formula, space group, system, method, remark, electron band mass [m_0], experimental value
tetragonal Al2 Ba1 Hf1 O6, "P4/mmm, no. 123", -, GGA-PBE, -, 0.54, -
alpha-CsPbBr3, -, -0.8% uniaxial strain along [111], GGA-PBEsol, doubtful: the result may have an error that comes from the set-up or the analysis, 0.20, -
tetragonal Ag2 Al1 Ga1 Te4, "I-4, no. 82", -, GGA-PBE, -, 0.07, -
cubic Cl1 Tl1, "Fm-3m, no. 225", -, GGA-PBE, -, 0.37, "Cl1 Tl1 (phase not stated): electron mass = 0.551 m_e (polaron mass, at 5 K or lower, cyclotron resonance)"
In1 P1, -, +3% uniaxial strain along [001], GGA-PBEsol, -, 0.04, "unstrained In1 P1 (zincblende, F-43m): electron mass = 0.077 m_e (300 K)"
Se3Cl2, P21/c, "+2.4% uniaxial strain along [100], other dimensions held", r2SCAN+D3(BJ), -, 0.99, -
rocksalt CaS, -, -, GLLB-SC, -, 0.43, -
rhombohedral N2 Na1 Nb1, "R-3m, no. 166", -, GGA-PBEsol, -, 0.60, -
trigonal Ca1 P2 Zn2, "P-3m1, no. 164", -2% uniaxial strain along [0001], r²SCAN, -, 0.32, -
In8Te2Se5S, -, "sheet, +3% uniaxial strain in its plane, at right angles to a shortest lattice vector", PBE+D3(BJ), -, 0.17, -
Li14Cd4O9, C2/m, -, r²SCAN, -, 0.73, -
tetragonal Cd2 S1 Se1, "P-4m2, no. 115", +2% uniaxial strain along [001], WC, -, 0.07, -
tetragonal Mg1 S1 Se2 Zn2, "I-4m2, no. 119", -, GGA-PBEsol, -, 0.15, -
RbNa3Br4, Pm-3m, -, PBE+D4, -, 0.35, -
wurtzite BP, -, at 4 GPa, r²SCAN, -, 0.33, "BP (zincblende, F-43m) at ambient pressure: electron mass = 0.67 m_e (300 K)"
wurtzite AlP, "P63mc, no. 186", -, LDA, -, 0.32, -
tetragonal O8 Rb3 Ta1, "I-42m, no. 121", -, PBEsol+U, -, 1.33, -
cubic CdF2, -, at 6 GPa, GGA-PBEsol, -, 0.37, CdF2 (Fm-3m) at ambient pressure: electron mass = 0.4 m_e
ZnO, F-43m, +2.4% uniaxial strain along [110], LDA, -, 0.12, "unstrained ZnO (hexagonal, P63mc): electron mass = 0.27 m_e (300 K)"
Ga2AlAs2Sb, I-4m2, -, GGA-PBEsol, doubtful: the gap is so narrow that the bands may be inverted, 0.03, -
orthorhombic Ba2 O6 Sn1 Ti1, "Amm2, no. 38", +0.8% uniaxial strain along [100], GGA-PBEsol, -, 0.39, -
cubic Ag4 Br1 Cl3, "Pm-3m, no. 221", -, r²SCAN, -, 0.28, -
orthorhombic Ge1 Se2 Sn1, "Pmn21, no. 31", +0.8% biaxial strain in the (010) plane, rev-vdW-DF2, -, 0.29, -
rock-salt BaTe, Fm-3m, -, r²SCAN, -, 0.38, -
tetragonal Al2 As2 Ga1 P1, "I-4m2, no. 119", -, PW91, doubtful, 0.15, -
cubic S1 Sr1, "Fm-3m, no. 225", on the lattice of CaS, revPBE, -, 0.38, -
alpha-B, -, -, PW91, doubtful, 0.81, "B (β-rhombohedral, R-3m): electron mass = 4.5 m_e"
tetragonal Al1 Ga1 Sb2, "P-4m2, no. 115", +1.2% biaxial strain in the (001) plane, PBE+D3, -, 0.03, -
monoclinic Br4 Ca1 Te2 Y2, "C2/m, no. 12", -, r²SCAN, -, 0.95, -
tetragonal Al3 Ga1 N4, "I-42m, no. 121", -, GGA-PBE, -, 0.30, -
hexagonal Li3P, P63/mmc, +1.5% biaxial strain in the (11-20) plane, r²SCAN, -, 0.31, -
half-Heusler ScNiSb, F-43m, -, LDA, doubtful: the gap is so narrow that the bands may be inverted, 0.80, -